DFT results

According to PET-OMat-S (machine-learned potential), RuMoN₂ (space group R3̄m, No. 166) has a cell volume V (hexagonal axes) of 117.9 Å³ and a number of formula units Z of 3.

According to r²SCAN, YGaO₃ (space group R3̄c, No. 167) has a volume of the unit cell (hexagonal axes) of 328.8 Å³ and a number of formula units Z of 6.

According to vdW-DF, SrAuSi3 (space group Fmm2) has a unit-cell volume of 419.4 Å³, a number of atoms in the cell of 20 and a volume per atom of 20.97 Å³.

At the LAK level, SnSiGe₂ (space group R3m, No. 160) shows a unit-cell volume (hexagonal axes) of 314.4 Å³, a number of formula units Z of 3 and a volume per atom of 26.20 Å³.

At the r²SCAN level, Sc4InAlGa2N8 (space group P2/m) shows a conventional cell volume of 173.2 Å³ and a number of formula units Z of 1.

According to r²SCAN, Co₂Al₃ (space group I4/mmm, No. 139) has a volume of the unit cell of 121.4 Å³, a number of atoms in the cell of 10 and a volume per atom of 12.14 Å³.

According to PBEsol, RhCu₂Zn₃ (space group P4/mmm, No. 123) has a conventional cell volume of 75.66 Å³ and a number of atoms in the cell of 6.

According to r²SCAN, Nb3N (space group R-3c) has a unit cell volume (hexagonal axes, 24 atoms) of 357.4 Å³.

According to PET-OMAD-S (machine-learned potential), InGeTe₃ (space group P2₁/m, No. 11) has a cell volume V (10 atoms) of 296.1 Å³ and a volume per atom of 29.61 Å³.

According to PBEsol, PdIr7Si4 (space group I-42m) has a unit-cell volume (24 atoms) of 351.3 Å³ and a volume per atom of 14.64 Å³.

According to PBEsol, MgCo₆P₄ (space group P6̄m2, No. 187) has a volume of the unit cell of 121.1 Å³ and a number of atoms in the cell of 11.

According to HSE06, stannite-type Cu₂ZnGeSe₄ has a cell volume (16 atoms) of 353.8 Å³.

At the r²SCAN level, Mg₂Hf₂Zr (space group I4/mmm, No. 139) shows a unit cell volume (Z = 2) of 223.2 Å³.

At the r²SCAN level, Ir3In6Te (space group Fmm2) shows a cell volume of 1682 Å³ and a number of atoms in the cell of 80.

At the PET-OMAD-S (machine-learned potential) level, ordered Ba₀.₇₅Ca₀.₂₅S (space group Cmmm, No. 65) shows a cell volume (16 atoms) of 473.1 Å³ and a volume per atom of 29.57 Å³.

At the r²SCAN level, Pb₃SiC (space group Ima2, No. 46) shows a unit cell volume (Z = 4) of 466.0 Å³.

According to r²SCAN, Li₂ZrP₂ (space group P3̄m1, No. 164) has a conventional cell volume (Z = 1) of 85.40 Å³ and a volume per atom of 17.08 Å³.

At the PET-MAD-S 1.6+D3(BJ) (machine-learned potential) level, TiO₂ (space group P3₁21, No. 152) shows a volume of the unit cell (Z = 3) of 176.4 Å³.

According to r²SCAN, YNiIn (space group Pnma, No. 62) has a volume of the conventional unit cell (Z = 4) of 242.0 Å³.

According to PBEsol, CsHgBiF₆ (space group P3, No. 143) has a cell volume V (Z = 1) of 140.6 Å³.

At the PBEsol+D3(BJ) level, hexagonal GaS shows a volume of the conventional unit cell (Z = 4) of 165.0 Å³.

According to OFR2, Ca₆Pd₂SbAu₃ (space group Immm, No. 71) has a volume of the conventional unit cell of 554.6 Å³ and a number of formula units Z of 2.

According to r²SCAN, TiSn3S4Te4 (space group C2/m) has a volume of the conventional unit cell (24 atoms) of 669.9 Å³.

According to r²SCAN, LaYNi₂P₂ (space group P3̄m1, No. 164) has a cell volume V of 107.5 Å³ and a number of atoms in the cell of 6.